Computed values

[hybrid DFT (HSE06)] Ca2Bi10O17 (Cm): calculated band gap = 2.14 eV
[SevenNet-0 (machine-learned potential)] AuInO2 (R-3m): B_0 = 107 GPa
[DFT (r2SCAN)] rhombohedral SrMgS2O8 (#148), biaxial ε_∥ = +3%, (0001) plane: minimum optical phonon frequency ω_min at the Γ point (imaginary modes negative) = 82.73 cm^-1
[PET-OMat-S (machine-learned potential)] tetragonal CaPtAsN (#129): minimum optical phonon frequency ω_min at the Γ point (imaginary modes negative) = -40.35 cm^-1
[r2SCAN+U] monoclinic AgZnNi2F8 (#12): separation of the two highest valence bands in the VBM spin channel = 0.20 eV
[phonons at Γ and the response to a field (r2SCAN+rVV10)] InSbS4 (P2/m): relative permittivity ε_r (static, AMSET input) = 14.4, effective polar optical phonon energy ħω_po = 37 meV
[r2SCAN with spin–orbit coupling] cubic Ca3AsBr3 (#221), n-type conduction: Seebeck coefficient at 900 K and a carrier concentration of 1e+18 cm⁻³ = -668 μV K⁻¹, Seebeck coefficient at 900 K and a carrier concentration of 1e+19 cm⁻³ = -471 μV K⁻¹, Seebeck coefficient at 900 K and a carrier concentration of 1e+20 cm⁻³ = -276 μV K⁻¹, Seebeck coefficient at 900 K and a carrier concentration of 1e+21 cm⁻³ = -110 μV K⁻¹
[r2SCAN+rVV10] tetragonal MnSn4Se5 (#79): effective mass of electrons = 0.24 m₀